Computed values

r²SCAN predicts that YGeRuO6 (No. 149) has a maximum magnetic moment on an individual atom of 1.56 μB, a μ_0M_s of 0.00 T and an energy of the lowest non-ferromagnetic order relative to the ferromagnetic state of -34 meV per magnetic atom.
r²SCAN predicts that YbNi2Ge (P63/mmc) has a color coordinate L* of 76, a color coordinate a* of 4, a b* value of 7 and a C*ab of 8.
r²SCAN predicts that the (10-11) surface of Sr2NBr (R-3m) (ending in half a plane of Br over Sr, from the bulk band edges) has a surface ionisation energy of 3.50 eV.
r²SCAN gives Hf3VMn8 (Cm) a mean atoms-in-molecules (AIM) basin volume for Hf of 15.5 Å3, a mean atoms-in-molecules (AIM) basin volume for V of 14.1 Å3 and a mean atoms-in-molecules (AIM) basin volume for Mn of 15.5 Å3.
AM05 predicts that Pt2Pd3Cu (No. 123) has a mean density of states in a window of roughly ±0.4 eV centred on EF of 1.383 states/eV per atom.
DFT-LDA predicts that InAl4P3As2 (No. 160) has a hole effective mass (harmonic mean over directions) of 0.311 m_e.
r2SCAN shifted to the HSE06 gap predicts that Sr2(HF)2(HF2)2(PF6)F (No. 91) has an ordinary refractive index at 589 nm of 1.37 and a refractive index along the c axis at 589 nm of 1.39.
r²SCAN gives Gd2Cu(SO4)2(TeO3)2 (No. 2) an electron DOS effective mass of 19 m_e, an effective DOS Nc (T = 300 K) of 2e+21 cm⁻³, an energy offset of the next same-spin conduction band of 1.87 eV, a valence-band density-of-states effective mass of 21 m_e, an effective valence band density of states (300 K) of 2.4e+21 cm⁻³ and a spacing between the uppermost valence band and the next one of like spin of 0.28 eV.
r²SCAN gives Y2RhSi3 (No. 194) a dimensionless electron–phonon coupling (EPC) strength λ of 0.26, a percentage of the electron-phonon coupling constant λ from the three lowest branches of 7 %, a superconducting transition temperature of 0.00 K, a superconducting critical temperature Tc (anisotropic calculation) of 0.00 K, an electronic specific heat coefficient γ including electron-phonon enhancement of 4.6 mJ/(K² mol of formula units) and a density of states at the Fermi level for both spins of 0.26 per eV per atom.
PET-OMat-S (machine-learned potential) predicts that Y3GaC (No. 221) has a lowest Γ-point phonon frequency excluding acoustic modes (imaginary reported as negative) of 83.30 cm⁻¹.
r2SCAN+rVV10 predicts that PbHgIn2I4 (No. 12) has a formation energy relative to the convex hull of 26 meV atom⁻¹, a cohesive energy Ec of 2.38 eV atom⁻¹, a mass per unit volume of 6.38 g/cc and a formation enthalpy with spin-orbit coupling of -0.463 eV atom⁻¹.
the study of a defect (r2SCAN+rVV10, against HSE06's band edges) gives interstitial In (In_i) in wurtzite InSb (No. 186) a defect formation energy E_f (EF at midgap, most favorable chemical potentials) of 0.84 eV and a midgap interstitial formation energy E_form relative to the elemental phase of 0.84 eV.
PBE0+SOC gives Cs2CaH2F2 (No. 139) (P = 1 GPa) a calculated E_gap of 5.29 eV.
GGA-PBEsol predicts that cubic perovskite CsVF3 has a B0 of 77 GPa.
r2SCAN + spin-orbit coupling predicts that NaHgReO4 (No. 63) has a magnitude of the valence-band spin splitting of 0.00 meV, a valence-band spin-splitting constant of 0.00 eV Å, a spin-splitting energy ΔE (CB) of 0.00 meV and a conduction-band spin-splitting coefficient α of 0.00 eV Å.
HSE gives BaAg2AlSn (No. 44) a calculated E_gap of 0.00 eV.